Calculated properties

1. Ca2UN3 in Immm: r²SCAN electron effective mass for density of states calculations 2.1 m_0, conduction band effective density of states Nc at 300 K 7.4e+19 per cm³, energy offset of the next same-spin conduction band 0.32 eV, valence-band hole effective mass 14 m_0, valence-band density-of-states effective mass 12 m_0, NV (300 K) 1.1e+21 per cm³
2. LiSr2InB4O10 in P21/c: r²SCAN electron effective mass for density of states calculations 0.57 m_0, conduction band effective density of states Nc at 300 K 1.1e+19 per cm³, energy separation between the two lowest conduction bands 0.40 eV, valence-band hole effective mass 19 m_0, valence-band density-of-states effective mass 13 m_0, NV (300 K) 1.2e+21 per cm³
3. trigonal CsTl3(SeO3)2 in P-3: r²SCAN electron effective mass for density of states calculations 4.1 m_0, conduction band effective density of states Nc at 300 K 2.1e+20 per cm³, energy separation between the two lowest conduction bands 0.10 eV, valence-band hole effective mass 0.88 m_0, valence-band density-of-states effective mass 0.92 m_0, NV (300 K) 2.2e+19 per cm³
4. cubic Rb6MgCl8 in Fm-3m: r2SCAN+rVV10 electron effective mass for density of states calculations 0.52 m_0, conduction band effective density of states Nc at 300 K 9.3e+18 per cm³, energy separation between the two lowest conduction bands 1.63 eV, valence-band hole effective mass 4.3 m_0, valence-band density-of-states effective mass 13 m_0, NV (300 K) 1.2e+21 per cm³
5. triclinic C8H12NNaO10 in P-1: r2SCAN+rVV10 electron effective mass for density of states calculations 5.8 m_0, conduction band effective density of states Nc at 300 K 3.5e+20 per cm³, energy separation between the two lowest conduction bands 0.16 eV, valence-band hole effective mass 18 m_0, valence-band density-of-states effective mass 11 m_0, NV (300 K) 9.4e+20 per cm³
6. tetragonal K2SeBr2F4 in I4/mmm: r²SCAN electron effective mass for density of states calculations 5.3 m_0, conduction band effective density of states Nc at 300 K 3.1e+20 per cm³, energy separation between the two lowest conduction bands 2.24 eV, valence-band hole effective mass 0.66 m_0, valence-band density-of-states effective mass 6.4 m_0, NV (300 K) 4.1e+20 per cm³
7. NdPmBr3 in C2/m: r2SCAN+rVV10 electron effective mass for density of states calculations 3.1 m_0, conduction band effective density of states Nc at 300 K 1.4e+20 per cm³, energy separation between the two lowest conduction bands 0.10 eV, valence-band hole effective mass 3.0 m_0, valence-band density-of-states effective mass 4.1 m_0, NV (300 K) 2.1e+20 per cm³
8. SnSbAsSe in R3m: r2SCAN+rVV10 electron effective mass for density of states calculations 1.2 m_0, conduction band effective density of states Nc at 300 K 3.3e+19 per cm³, energy separation between the two lowest conduction bands 0.65 eV, valence-band hole effective mass 0.61 m_0, valence-band density-of-states effective mass 3.5 m_0, NV (300 K) 1.7e+20 per cm³
9. monoclinic Ce3ONSe2 in C2/m: r²SCAN electron effective mass for density of states calculations 1.9 m_0, conduction band effective density of states Nc at 300 K 6.7e+19 per cm³, energy offset of the next same-spin conduction band 0.18 eV, energy separation to the opposite-spin conduction band minimum 0.10 eV, valence-band hole effective mass 37 m_0, valence-band density-of-states effective mass 15 m_0
10. monoclinic Li2In(HPO4)(PO4) in P2_1: r²SCAN electron effective mass for density of states calculations 0.60 m_0, conduction band effective density of states Nc at 300 K 1.2e+19 per cm³, energy separation between the two lowest conduction bands 1.35 eV, valence-band hole effective mass 6.8 m_0, valence-band density-of-states effective mass 13 m_0, NV (300 K) 1.2e+21 per cm³
11. C13H12N4O4 in P21: r2SCAN+rVV10 electron effective mass for density of states calculations 12 m_0, conduction band effective density of states Nc at 300 K 1.1e+21 per cm³, energy separation between the two lowest conduction bands 0.00 eV, valence-band hole effective mass 4.8 m_0, valence-band density-of-states effective mass 4.5 m_0, NV (300 K) 2.4e+20 per cm³
12. monoclinic Sr2I3Br in C2/m: r2SCAN+rVV10 electron effective mass for density of states calculations 0.91 m_0, conduction band effective density of states Nc at 300 K 2.2e+19 per cm³, energy separation between the two lowest conduction bands 0.38 eV, valence-band hole effective mass 2.6 m_0, valence-band density-of-states effective mass 3.3 m_0, NV (300 K) 1.5e+20 per cm³
13. rhombohedral Ca2HoUO6 in R3: r2SCAN+U electron effective mass for density of states calculations 7.4 m_0, conduction band effective density of states Nc at 300 K 5.1e+20 per cm³, energy offset of the next same-spin conduction band 0.00 eV, energy separation to the opposite-spin conduction band minimum 0.20 eV, valence-band density-of-states effective mass 37 m_0, NV (300 K) 5.8e+21 per cm³
14. trigonal SmH3: r²SCAN electron effective mass for density of states calculations 0.45 m_0, conduction band effective density of states Nc at 300 K 7.7e+18 per cm³, energy separation between the two lowest conduction bands 1.20 eV, valence-band hole effective mass 0.35 m_0, valence-band density-of-states effective mass 0.35 m_0, NV (300 K) 5.1e+18 per cm³
15. LaCoH6 in R-3m: r²SCAN electron effective mass for density of states calculations 2.5 m_0, conduction band effective density of states Nc at 300 K 9.8e+19 per cm³, energy separation between the two lowest conduction bands 1.64 eV, valence-band hole effective mass 9.6 m_0, valence-band density-of-states effective mass 35 m_0, NV (300 K) 5.1e+21 per cm³
16. NaAlCr2O8 in C2/m: r²SCAN electron effective mass for density of states calculations 3.8 m_0, conduction band effective density of states Nc at 300 K 1.9e+20 per cm³, energy separation between the two lowest conduction bands 0.25 eV, valence-band hole effective mass 2.2 m_0, valence-band density-of-states effective mass 3.6 m_0, NV (300 K) 1.7e+20 per cm³